Simulation summary

r²SCAN+rVV10 run on ZrCu2Te3 (P2_1/m) finished: electronic density of states at the Fermi level N(E_F) = 0.045 per eV per atom
r2SCAN meta-GGA run on NdLiTe5Se (Pmmn) finished: plasma frequency for light polarized along a = 9.04 eV, ω_p,b = 8.85 eV, Drude plasma frequency for E ∥ c = 0.18 eV, r2SCAN Drude plasma frequency averaged in the layer plane = 8.95 eV
PET-OMat-S (machine-learned potential) run on GaCu2Si (P4/mmm) finished: volume = 13.4 Å3/atom
r2SCAN meta-GGA run on SnPt4Ca2Sb3 (P-4m2), tin-119 Mössbauer spectra finished: δ_IS (Sn, rel. to CaSnO3 or SnO2) = 1.83 mm/s, nuclear quadrupole splitting of Sn = 0.94 mm/s, main component V_zz of the EFG tensor at Sn = -11.3 ×10²¹ V/m², Sn quadrupolar asymmetry parameter η_Q = 0.00
HSE06 hybrid DFT run on non-crystalline Si2N2O, Cl interstitial (Cl_{i}), mean of the individual site values (remark: this method missed its lab check in oxides; a learned potential made the glass) finished: vertical transition level (+1 → 0) relative to the valence band maximum = 3.87 eV, E_CBM − ε_vert(+1→0) = 0.81 eV, vertical transition level (0 → -1) relative to the valence band maximum = 2.51 eV, E_CBM − ε_vert(0→-1) = 2.18 eV
DFT (PBEsol) run on Al3BAs2P2 (Fmm2) finished: bulk modulus K = 92 GPa
r2SCAN meta-GGA run on Ga5As3Sb2 (Cm), Ge-on-Sb substitution (Ge_{Sb}), 1 in every 6 substituted finished: a = 7.106 Å, lattice parameter b = 20.63 Å, lattice constant c = 4.103 Å, avg. dopant–NN distance (4 neighbors) = 2.435 Å, ΔV_atom/V_atom = -1.666 %
r2SCAN meta-GGA run on Rh6FeCr (P4/mmm) finished: electronic density of states at the Fermi level N(E_F) = 0.81 per eV per atom
r2SCAN meta-GGA run on Sn4Y3Ca2 (P2_1/c) finished: E_form = -0.84 eV/atom
r²SCAN+U run on CuNi2P2O8 (P2_1/c) finished: elastic constant C11 = 170 GPa, elastic constant C12 = 70.8 GPa, elastic constant C13 = 48.0 GPa, elastic constant C22 = 190 GPa, elastic constant C23 = 64.6 GPa, elastic constant C33 = 233 GPa
r2SCAN meta-GGA run on YIn on top of AlGaN2(000-1) finished: areal energy density of the interface = 0.60 J/m²
r2SCAN meta-GGA run on SnTi3 (Pm-3m) finished: saturation magnetization = 0.63 T, spin polarisation at the Fermi level = -54 %